First-principles data

Within r2SCAN + SOC, electrons in SrSiF6 in R-3m is found to have a (PF/τ)_max (300 K) of 3.0 ×10¹⁰ W/(m K² s), a (PF/τ)_max (600 K) of 8.3 ×10¹⁰ W/(m K² s) and a (PF/τ)_max (900 K) of 15 ×10¹⁰ W/(m K² s). Free carriers (electrons) in TaSbO₅ in C2/c, monoclinic was studied in HSE06 + SOC, where its (S²σ/τ)_max at T = 600 K subject to abs(S) ≥ 100 μV/K equals 20 ×10¹⁰ W/(m K² s). Free carriers (electrons) in Cu₂SiSeS₂ in Imm2, orthorhombic was studied in HSE06 + SOC, where its (PF/τ)_max (300 K) equals 13 ×10¹⁰ W/(m K² s), its (PF/τ)_max (600 K) equals 36 ×10¹⁰ W/(m K² s) and its (PF/τ)_max (900 K) equals 58 ×10¹⁰ W/(m K² s). Within HSE06 + SOC, p-type carriers in YMgTl in P-62m, hexagonal is found to have a (PF/τ)_max (300 K) of 3.8 ×10¹⁰ W/(m K² s), a (PF/τ)_max (600 K) of 9.2 ×10¹⁰ W/(m K² s) and a (PF/τ)_max (900 K) of 15 ×10¹⁰ W/(m K² s). Within HSE06 + SOC, p-type carriers in Sr₂ZnAsP in Cmc2₁, orthorhombic is found to have a (PF/τ)_max (300 K) of 4.8 ×10¹⁰ W/(m K² s), a (PF/τ)_max (600 K) of 16 ×10¹⁰ W/(m K² s) and a (PF/τ)_max (900 K) of 29 ×10¹⁰ W/(m K² s). Within HSE06 + SOC, p-type carriers in RhAsTe in P2₁3, cubic is found to have a (PF/τ)_max (300 K) of 23 ×10¹⁰ W/(m K² s), a (PF/τ)_max (600 K) of 66 ×10¹⁰ W/(m K² s) and a (PF/τ)_max (900 K) of 100 ×10¹⁰ W/(m K² s). Free carriers (electrons) in Li₄Ba₃Sb₄ in Immm, orthorhombic was studied in HSE06 + SOC, where its (PF/τ)_max (300 K) equals 7.9 ×10¹⁰ W/(m K² s), its (PF/τ)_max (600 K) equals 13 ×10¹⁰ W/(m K² s) and its (PF/τ)_max (900 K) equals 17 ×10¹⁰ W/(m K² s). P-type carriers in Mg₄Te₃Se in P-4m2, tetragonal was studied in HSE06 + SOC, where its (S²σ/τ)_max at room temperature subject to abs(S) ≥ 100 μV/K equals 6.6 ×10¹⁰ W/(m K² s). Within HSE06 + SOC, p-type carriers in TiSiO₄ in F-43m, cubic is found to have a (PF/τ)_max (300 K) of 40 ×10¹⁰ W/(m K² s), a (PF/τ)_max (600 K) of 66 ×10¹⁰ W/(m K² s) and a (PF/τ)_max (900 K) of 80 ×10¹⁰ W/(m K² s). Within r2SCAN + SOC, p-type carriers in Li₄P₂S₆ in P-3m1, trigonal is found to have a (PF/τ)_max (300 K) of 8.1 ×10¹⁰ W/(m K² s), a (PF/τ)_max (600 K) of 18 ×10¹⁰ W/(m K² s) and a (PF/τ)_max (900 K) of 24 ×10¹⁰ W/(m K² s). Within r2SCAN + SOC, p-type carriers in rock salt TmSb (remark: The undoped crystal's own electrons and holes change the coefficient by 10 μV/K or more up to 10²¹ per cm³ at 300 K, up to 10²¹ at 600 K and up to 10²¹ at 900 K, and the second set's often at heavier doping and lower temperature too. Those values, of which some even have their sign reversed, hang on the overlap, and on giving electrons and holes the same relaxation time. r2SCAN can close a real gap. In the DFT code and without spin-orbit coupling, HSE06 gives these bands no gap) is found to have a (PF/τ)_max (300 K) of 0.028 ×10¹⁰ W/(m K² s), a (PF/τ)_max (600 K) of 0.18 ×10¹⁰ W/(m K² s) and a (PF/τ)_max (900 K) of 0.55 ×10¹⁰ W/(m K² s). Free carriers (electrons) in BiSb₃Te₃S₃ in Cm, monoclinic was studied in r2SCAN + SOC (remark: The undoped crystal's own electrons and holes change the coefficient by 10 μV/K or more up to 10¹⁹ per cm³ at 600 K and up to 10¹⁹ at 900 K, and the second set's often at heavier doping and lower temperature too. Those values hang on the gap, and on giving electrons and holes the same relaxation time. r2SCAN usually makes a gap too narrow. HSE06 gives these bands a gap of 0.27 eV), where its (PF/τ)_max (300 K) equals 4.1 ×10¹⁰ W/(m K² s), its (PF/τ)_max (600 K) equals 15 ×10¹⁰ W/(m K² s) and its (PF/τ)_max (900 K) equals 27 ×10¹⁰ W/(m K² s).